compound, space group, case, functional, remark, result
hafnium titanium oxide (Hf7TiO16), P1, "O-site vacancy (VO), site 1a: 0.36 0.12 0.3", r²SCAN with HSE06 band edges, further charges may be stable, double donor level (2+/+) above E_v 3.51 eV; double donor level (2+/+) below E_c 1.23 eV; donor level (+/0) above E_v 3.66 eV; donor ionization energy (+/0) 1.09 eV
ilmenite-type MgSiO3, -, Mg self-interstitial (Mg(i)), HSE06 hybrid DFT, further charges may be stable, double donor level (2+/+) above E_v 6.96 eV; double donor level (2+/+) below E_c 1.17 eV